Computed values

O<sub>6</sub>Sc<sub>3</sub>V (R-3) by r2SCAN+U => net magnetic moment 2.0 μB/formula unit